Calculations on YNi2Si in Pnma with r2SCAN meta-GGA yield a states at the Fermi level per eV per atom of its element (Y 4d) of 0.54, a states at the Fermi level per eV per atom of its element (Ni 3d) of 0.36 and a states at the Fermi level per eV per atom of its element (Si 3p) of 0.30.

With r2SCAN meta-GGA, we obtain for Hf5TiC5 in C2/m a states at the Fermi level per eV per atom of its element (Hf 5d) of 0.42, a states at the Fermi level per eV per atom of its element (Ti 3d) of 0.25 and a states at the Fermi level per eV per atom of its element (C 2p) of 0.14.

Calculations on Ba2Ag4Sn3Ge in P-4m2 with r2SCAN meta-GGA yield a states at the Fermi level per eV per atom of its element (Ba 5d) of 0.49, a states at the Fermi level per eV per atom of its element (Ag 4d) of 0.085, a states at the Fermi level per eV per atom of its element (Sn 5s) of 0.046, a states at the Fermi level per eV per atom of its element (Sn 5p) of 0.70, a states at the Fermi level per eV per atom of its element (Ge 4s) of 0.078 and a states at the Fermi level per eV per atom of its element (Ge 4p) of 0.53.

With r2SCAN+rVV10, we obtain for LiYbBi intermetallic in P6_3mc a states at the Fermi level per eV per atom of its element (Yb 5d) of 0.13, a states at the Fermi level per eV per atom of its element (Yb 4f) of 0.49, a states at the Fermi level per eV per atom of its element (Bi 6s) of 0.002 and a states at the Fermi level per eV per atom of its element (Bi 6p) of 0.038.